DFT results

r2SCAN+rVV10 gives amorphous GeSbTeSe (atomic ratio Ge:Sb:Te:Se = 20:29:44:7) (remark: a learned potential made the glass; its conductivities tend to be high) a Cahill-Pohl minimum thermal conductivity at 300 K of 0.27 W/(m K), a Cahill-Pohl minimum thermal conductivity at high temperature of 0.27 W/(m K), a longitudinal speed of sound of 2.41 km/s and a transverse speed of sound of 1.29 km/s.
r2SCAN+rVV10 predicts that amorphous Hf36.5Si1.9O30.8N30.8 (remark: a learned potential made the glass) has a Cahill-Pohl minimum thermal conductivity at 300 K of 0.94 W/(m K), a Cahill-Pohl minimum thermal conductivity at high temperature of 1.0 W/(m K), a longitudinal speed of sound of 4.96 km/s and a transverse speed of sound of 2.58 km/s.
r2SCAN+rVV10 predicts that amorphous Si21.4B10.5Zr3.2O64.9 (remark: a learned potential made the glass) has a Cahill-Pohl minimum thermal conductivity at 300 K of 0.89 W/(m K), a Cahill-Pohl minimum thermal conductivity at high temperature of 0.99 W/(m K), a longitudinal speed of sound of 4.88 km/s and a transverse speed of sound of 2.83 km/s.
r2SCAN+rVV10 gives amorphous Sb43Ge22Te35 (remark: a learned potential made the glass; its conductivities tend to be high) a Cahill-Pohl minimum thermal conductivity at 300 K of 0.29 W/(m K), a Cahill-Pohl minimum thermal conductivity at high temperature of 0.29 W/(m K), a longitudinal speed of sound of 2.51 km/s and a transverse speed of sound of 1.38 km/s.